Simulation summary

isotropic Eliashberg theory in r²SCAN predicts that gamma-Nb₄N₃ (space group I4/mmm) has a superconducting temperature by isotropic Eliashberg theory in r2SCAN of 10.5 K. Experimentally, Nb4N3 (tetragonal, I4/mmm) has a superconducting temperature of 7.2 K.

SevenNet-l3i5 (machine-learned potential) gives ZnPdNiIn (space group F-43m) a lowest optical phonon at the zone centre (negative if imaginary) of 114.8 cm⁻¹.